| formula | symmetry | functional | remark | result |
|---|---|---|---|---|
| MgCd3Hg2S6 | P3m1 | hybrid DFT (HSE06) | without LO-TO splitting | highest zone-center phonon 366 cm⁻¹ |
| La2FeC4 | Ibam | DFT (r2SCAN) | - | elastic constant (C11) 183 GPa; elastic constant (C12) 93.5 GPa; elastic constant (C13) 51.9 GPa; elastic constant (C22) 164 GPa; elastic constant (C23) 46.2 GPa; elastic constant (C33) 213 GPa |
| hohmannite (Fe2O(SO4)2·8H2O) | P-1 | r2SCAN+U+rVV10 | - | electron density of states mass 14 m_e; effective density of conduction states at 300 K 1.4e+21 per cm³; distance to the next conduction band of its spin 0.00 eV; distance to the conduction bottom of the other spin 0.08 eV; hole mass 29 m_e; hole density of states mass 10 m_e |
| LaRh2SnSb | P4/nmm | DFT (r2SCAN) | - | formation energy -0.91 eV per atom |